Calculated properties

compound  space group  theory  result
MgAg2In  P4/mmm  r2SCAN  E above hull 30 meV/atom; atomization energy per atom 2.59 eV atom⁻¹; N(E_F) 0.26 per eV per atom; Sommerfeld parameter γ from the bare DOS at E_F 2.48 mJ/(mol K²); ρ 7.75 g/cm3
La8CoAg2  C2/m, monoclinic  r2SCAN  E above hull 37 meV/atom; atomization energy per atom 3.90 eV atom⁻¹; N(E_F) 0.86 per eV per atom; Sommerfeld parameter γ from the bare DOS at E_F 22.3 mJ/(mol K²); ρ 6.83 g/cm3
CaIrSi  P4/nmm, tetragonal  r2SCAN  E above hull 34 meV/atom; atomization energy per atom 5.50 eV atom⁻¹; N(E_F) 0.47 per eV per atom; Sommerfeld parameter γ from the bare DOS at E_F 3.33 mJ/(mol K²); ρ 7.33 g/cm3; formation energy with SOC -0.857 eV atom⁻¹
Y5Sc4Ir4  I4/m, tetragonal  r2SCAN  E above hull 70 meV/atom; atomization energy per atom 5.73 eV atom⁻¹; N(E_F) 1.07 per eV per atom; Sommerfeld parameter γ from the bare DOS at E_F 32.6 mJ/(mol K²); ρ 7.84 g/cm3; formation energy with SOC -0.708 eV atom⁻¹
Tm2Mn3Si5  P4/mnc  r2SCAN  E above hull 0.0 meV/atom; N(E_F) 0.42 per eV per atom; Sommerfeld parameter γ from the bare DOS at E_F 9.9 mJ/(mol K²); ρ 7.09 g/cm3; μ_net without 4f moments 1.68 μB per formula unit
TiVPd14  P4/mmm, tetragonal  r2SCAN  E above hull 23 meV/atom; atomization energy per atom 4.44 eV atom⁻¹; N(E_F) 1.00 per eV per atom; Sommerfeld parameter γ from the bare DOS at E_F 37.6 mJ/(mol K²); ρ 11.16 g/cm3
ScNi2Cu4  I4/mmm, tetragonal  r2SCAN  E above hull 81 meV/atom; atomization energy per atom 4.26 eV atom⁻¹; N(E_F) 0.49 per eV per atom; Sommerfeld parameter γ from the bare DOS at E_F 8.12 mJ/(mol K²); ρ 7.88 g/cm3
MgZrAgSn  Pmmm, orthorhombic  r2SCAN  E above hull 88 meV/atom; atomization energy per atom 3.70 eV atom⁻¹; N(E_F) 0.37 per eV per atom; Sommerfeld parameter γ from the bare DOS at E_F 3.52 mJ/(mol K²); ρ 6.94 g/cm3; formation energy with SOC -0.316 eV atom⁻¹
Mg5Au4Al4  I4/m, tetragonal  r2SCAN  E above hull 61 meV/atom; atomization energy per atom 3.24 eV atom⁻¹; N(E_F) 0.30 per eV per atom; Sommerfeld parameter γ from the bare DOS at E_F 9.2 mJ/(mol K²); ρ 7.08 g/cm3; formation energy with SOC -0.450 eV atom⁻¹
La2PS  P4/mmm, tetragonal  r²SCAN+rVV10  E above hull 1 meV/atom; atomization energy per atom 5.96 eV atom⁻¹; N(E_F) 0.34 per eV per atom; Sommerfeld parameter γ from the bare DOS at E_F 3.24 mJ/(mol K²); ρ 5.36 g/cm3
Ta4Cr2C3As3  C2/c, monoclinic  r2SCAN  E above hull 116 meV/atom; atomization energy per atom 6.33 eV atom⁻¹; N(E_F) 0.33 per eV per atom; Sommerfeld parameter γ from the bare DOS at E_F 9.2 mJ/(mol K²); ρ 11.11 g/cm3; formation energy with SOC -0.469 eV atom⁻¹
NpCoGe  P-1, triclinic  r2SCAN  E above hull 15 meV/atom; atomization energy per atom 4.79 eV atom⁻¹; N(E_F) 0.75 per eV per atom; Sommerfeld parameter γ from the bare DOS at E_F 5.34 mJ/(mol K²); ρ 10.78 g/cm3; formation energy with SOC -0.438 eV atom⁻¹
Mo5B3  I4/mcm, tetragonal  r2SCAN  E above hull 24 meV/atom; atomization energy per atom 6.21 eV atom⁻¹; N(E_F) 0.48 per eV per atom; Sommerfeld parameter γ from the bare DOS at E_F 8.96 mJ/(mol K²); ρ 9.05 g/cm3
Sc3AgAl3Ge2  P-62m, hexagonal  r2SCAN  E above hull 9 meV/atom; atomization energy per atom 4.33 eV atom⁻¹; N(E_F) 0.48 per eV per atom; Sommerfeld parameter γ from the bare DOS at E_F 10.26 mJ/(mol K²); ρ 4.82 g/cm3
Eu3US6  R-3  r²SCAN+rVV10  E above hull 38 meV/atom; atomization energy per atom 5.27 eV atom⁻¹; N(E_F) 1.28 per eV per atom; Sommerfeld parameter γ from the bare DOS at E_F 30.2 mJ/(mol K²); ρ 5.36 g/cm3; formation energy with SOC -2.128 eV atom⁻¹
RuPtAl2  P4/mmm  r2SCAN  E above hull 29 meV/atom; atomization energy per atom 5.77 eV atom⁻¹; N(E_F) 0.20 per eV per atom; Sommerfeld parameter γ from the bare DOS at E_F 1.84 mJ/(mol K²); ρ 10.63 g/cm3; formation energy with SOC -0.963 eV atom⁻¹
TaHS  P-3m1  r²SCAN+rVV10  E above hull 0.0 meV/atom; atomization energy per atom 5.35 eV atom⁻¹; N(E_F) 0.12 per eV per atom; Sommerfeld parameter γ from the bare DOS at E_F 0.87 mJ/(mol K²); ρ 8.77 g/cm3; formation energy with SOC -0.761 eV atom⁻¹
CaLa5Ga6  Cmmm, orthorhombic  r2SCAN  E above hull 77 meV/atom; atomization energy per atom 3.83 eV atom⁻¹; N(E_F) 0.53 per eV per atom; Sommerfeld parameter γ from the bare DOS at E_F 15.1 mJ/(mol K²); ρ 6.04 g/cm3
Y2Co3Ga4  Fmmm, orthorhombic  r2SCAN  E above hull 156 meV/atom; atomization energy per atom 4.11 eV atom⁻¹; N(E_F) 0.51 per eV per atom; Sommerfeld parameter γ from the bare DOS at E_F 10.80 mJ/(mol K²); ρ 7.00 g/cm3
LiLaGe  P-62m  r2SCAN  E above hull 0.0 meV/atom; atomization energy per atom 3.91 eV atom⁻¹; N(E_F) 0.017 per eV per atom; Sommerfeld parameter γ from the bare DOS at E_F 0.12 mJ/(mol K²); ρ 5.06 g/cm3
La3NiPt3  Imm2, orthorhombic  r2SCAN  E above hull 66 meV/atom; atomization energy per atom 5.81 eV atom⁻¹; N(E_F) 0.74 per eV per atom; Sommerfeld parameter γ from the bare DOS at E_F 12.25 mJ/(mol K²); ρ 10.68 g/cm3; formation energy with SOC -1.003 eV atom⁻¹
Na2PtPaO6  R-3, rhombohedral  r2SCAN  E above hull 87 meV/atom; atomization energy per atom 5.22 eV atom⁻¹; N(E_F) 0.51 per eV per atom; Sommerfeld parameter γ from the bare DOS at E_F 12.1 mJ/(mol K²); ρ 7.26 g/cm3; formation energy with SOC -2.133 eV atom⁻¹
La2Au4InGa3  P-4m2, tetragonal  r2SCAN  E above hull 6 meV/atom; atomization energy per atom 3.99 eV atom⁻¹; N(E_F) 0.55 per eV per atom; Sommerfeld parameter γ from the bare DOS at E_F 13.0 mJ/(mol K²); ρ 10.66 g/cm3; formation energy with SOC -0.762 eV atom⁻¹
Ba5Sb  C2/m  r2SCAN  E above hull 82 meV/atom; atomization energy per atom 2.60 eV atom⁻¹; N(E_F) 0.88 per eV per atom; Sommerfeld parameter γ from the bare DOS at E_F 12.42 mJ/(mol K²); ρ 3.87 g/cm3; formation energy with SOC -0.476 eV atom⁻¹